First-principles data

Task: estimate the r²SCAN+rVV10 result for Ac2NI2Cl [Ibam, no. 72] (for T = 600 K).
Answer: 100 × F_cubic/F_harmonic at classical thermal displacements 22, 4ph percentage of the scattering rate of heat-carrying modes 13 and percentage contribution of tunneling to thermal conductivity 17

Q: What does r2SCAN give for the 121Sb nuclear gamma resonance (NGR) spectrum of LaCuSbO [P4/nmm, no. 129]?
A: The δ_IS (Sb, rel. to InSb) is 0.85 mm/s, the Sb quadrupole coupling constant is 9.01 mm/s, the principal EFG component V_zz at the Sb site is -20.6 ×10²¹ V/m² and the quadrupole asymmetry parameter for antimony is 0.00.

Task: estimate the r²SCAN+U+rVV10 result for TlMn2InCl6 [C2/c, no. 15].
Answer: principal EFG component V_zz at the Tl site -3.95 ×10²¹ V/m², quadrupole asymmetry parameter for thallium 0.16, principal EFG component V_zz at the Mn site 4.41 ×10²¹ V/m², quadrupole asymmetry parameter for manganese 0.62, magnitude of the Mn quadrupole coupling constant 35.2 MHz and frequency of the uppermost Mn NQR line 9.93 MHz

Q: What does r²SCAN+U give for LiPu4O12 [P-1, no. 2]?
A: The mean Bader atomic volume of lithium is 3.6 Å³, the mean Bader atomic volume of plutonium is 15.2 Å³ and the mean Bader atomic volume of oxygen is 16.0 Å³.

Q: What does r2SCAN give for Mg2Ni2Zn [Immm]?
A: The elastic tensor component C11 is 158 GPa, the elastic tensor component C12 is 98.9 GPa, the elastic tensor component C13 is 58.7 GPa, the elastic tensor component C22 is 169 GPa, the elastic tensor component C23 is 57.3 GPa and the elastic tensor component C33 is 118 GPa.

Q: What does r²SCAN+rVV10 give for PbO [Cmcm]?
A: The energy above hull (E_hull) is 53 meV/atom, the cohesion energy is 4.19 eV atom⁻¹, the volumetric mass density is 9.70 g/cm^3 and the E_form (SOC) is -1.095 eV atom⁻¹.
In the lab, PbO (P4/nmm) shows a formation enthalpy of -219.2 kJ/mol (red form). In the lab, PbO (phase not stated) shows a cohesive energy of 662 kJ/mol, or 3.43 eV per atom (heats of formation) and a density of 9.5 g/cm³ (given as relative density).

Q: What does PBEsol give for the (110) surface of La5As4S [I4/mmm] (6.1 Å film)?
A: The E_vac − E_F is 2.88 eV.

Task: estimate the r2SCAN result for Nb5Cr4Fe [P4/mmm, no. 123].
Answer: DOS at the Fermi level 0.72 per eV per atom